DFT results

* PdFeO2 (R-3m): PET-OMat-S (machine-learned potential) (remark: without LO-TO splitting) top zone-centre optical mode 645 cm^-1
* δ′-Ti2N (I4_1/amd, tetragonal), ε_biax = -2% in the (100) plane: PBEsol (remark: without LO-TO splitting) top zone-centre optical mode 697 cm^-1